| crystal | space group | method | remark | result |
|---|---|---|---|---|
| Sc4As3 | I-43d | DFT-r2SCAN | - | log moment slope with log volume 2.26; hydrostatic bulk modulus 89.8 GPa |
| Sr2MgAu4Sn3 | P-4m2 | DFT-r2SCAN | - | field gradient Vzz (Sr) 1.54 ×10²¹ V/m²; field gradient's asymmetry (Sr) 0.32; quadrupole coupling size (Sr) 11.4 MHz; highest NQR line (Sr) 1.88 MHz; field gradient Vzz (Mg) 0.52 ×10²¹ V/m²; field gradient's asymmetry (Mg) 0.00 |
| ZrSiSe(001) (P4/nmm)/ZnGa2O4(100) (Fd-3m) contact | - | r2SCAN+rVV10 with HSE06 band edges | this method failed a lab check: a barrier's change between two metals on one substrate | electron barrier 0.23 eV; hole barrier 4.19 eV |
| Ca2Sb2O7 | P-1 | DFT-r2SCAN | - | static permittivity 9.4 |
| YPtZn4 | Cmcm | DFT-r2SCAN | - | field gradient Vzz (Y) 7.04 ×10²¹ V/m²; field gradient's asymmetry (Y) 0.56 |
| Pd8SbTe2 | C2/m | DFT-r2SCAN | - | unscreened plasma energy of free electrons 3.60 eV; least unscreened plasma energy over polarisations 2.93 eV; lowest plasmon 13.47 eV; plasmonic quality −ε1/ε2 at 633 nm 0.28; sunlight absorbed by an opaque piece 38 %; daylight through a 10 nm film 28 % |
| Na3Y2AcS6 | C2/m | DFT-r2SCAN | - | electron density of states mass 1.1 m_e; effective density of conduction states at 300 K 2.8e+19 per cm³; distance to the next conduction band 0.41 eV; hole mass 1.6 m_e; hole density of states mass 4.6 m_e; effective density of valence states at 300 K 2.5e+20 per cm³ |
| CaSc2MoO6 | P1 | r2SCAN+U | - | elastic constant (C45) 1.5 GPa; elastic constant (C46) -8.6 GPa; elastic constant (C56) -10.0 GPa |
| Ru3(CO)6Cl6·8H2O | P-1 | r2SCAN+rVV10 | - | electron mass (at 3° from a) 5.0 m_e; electron mass (at 3° from the normal to the ac plane) 24 m_e |
| Mg6AuZn | I4/mmm | DFT-r2SCAN | - | permittivity at 633 nm (ε1) -30; permittivity at 633 nm (ε2) 14 |
| Mg7In2Ga2 | C2/m | DFT-r2SCAN | - | permittivity at 633 nm (ε1) -30; permittivity at 633 nm (ε2) 23 |
| La6In2Ga | P-62m | DFT-r2SCAN | - | shear modulus 14.1 GPa; Young's modulus 38.0 GPa; Poisson ratio 0.34; density 6.27 g/cm³; hydrostatic bulk modulus 40.8 GPa; universal anisotropy index 0.25 |